We ran DFT (r2SCAN) on SrGe2 in I41/amd and found that its lowest mode Grüneisen parameter among Γ-point phonons above 50 cm⁻¹ is 0.93, its −∂ln ω/∂ln V of the highest-frequency phonon at Γ is 2.22, its slope of wavenumber versus pressure for the highest mode at the Brillouin zone centre is 11.15 cm⁻¹ per GPa, its ω_max(Γ) without LO-TO splitting is 232 cm-1, its Raman pressure coefficient ∂ω/∂p (highest-frequency Raman line) is 11.15 cm⁻¹ per GPa and its bulk modulus from hydrostatic compression is 46 GPa.